Formula & Space group & Theory & Remark & Net magnetic moment [μB per formula unit] \\
\hline
BeAl2SiN4 & I-4 & DFT (r2SCAN) & - & 0.00 \\
W18O49 & P2/m & vdW-DF3-opt2 & - & 0.00 \\
Hf2Mo3Si & R-3m & DFT (r2SCAN) & - & 0.00 \\
CoPd & Pm-3m & DFT (LDA) & other calculations of this phase find no net moment & 2.15 \\
MgZn2N2 & P-3m1 & optB86b-vdW & - & 0.00 \\
Sb2S & P-3m1 & r2SCAN+D4 & - & 0.00 \\
CuPt2ScO6 & P-1 & DFT (r2SCAN) & - & 0.06 \\
EuVO4 & I41/a & DFT (r2SCAN) & - & 6.0 \\
CF-type monocalcium aluminate & - & DFT (r2SCAN) & - & 0.00 \\
Co2Ni8Zn & C2/m & PBEsol+SOC & - & 7.46 \\
TaCo2 & C2/m & DFT (PBEsol) & - & 0.18 \\
Ta4ReSi2As & I4/mcm & DFT (PBEsol) & - & 0.00 \\